DFT results

formula; space group; theory; result
C₈H₁₈N₂O₄; P1̄; r²SCAN+rVV10; "conventional cell volume 244.8 Å³; number of atoms in the cell 32; volume per atom 7.650 Å³"
Li₂ZnSiS₄; I4̄; r²SCAN+rVV10; unit-cell volume (Z = 2) 305.6 Å³
MoWS4; C2/m; PET-MAD-S 1.6+D3(BJ) (machine-learned potential); "unit cell volume 429.0 Å³; number of formula units Z 4"
Bi2Sb2S3Te2Se; Cm; SevenNet-l3i5+D3(BJ) (machine-learned potential); "volume of the unit cell 532.5 Å³; number of atoms in the cell 20; volume per atom 26.63 Å³"
Cs₂ScTlH₆; Fm3̄m; DFT (r2SCAN); "unit cell volume 794.0 Å³; number of formula units Z 4"
ZnO; P4₂/mmc; LDA+U; "conventional cell volume (Z = 2) 45.92 Å³; volume per atom 11.48 Å³"
SrLaMnTaO₆; Pc; DFT (r2SCAN); "cell volume V 264.0 Å³; number of atoms in the cell 20"
EuCu; Pm3̄m; DFT (PBE); "conventional cell volume 47.41 Å³; number of atoms in the cell 2"
MgZn2-type LuRe₂; -; DFT (PBEsol); volume of the unit cell (12 atoms) 211.3 Å³
GaB2As3; Imm2; PET-MAD-S 1.6 (machine-learned potential); cell volume V (Z = 2) 195.2 Å³
Ga₃BP₄; P4̄3m; SevenNet-0 (machine-learned potential); volume of the conventional unit cell (8 atoms) 144.8 Å³
BaPd₂Zn₂; Fmmm; HISS; unit cell volume (Z = 4) 429.7 Å³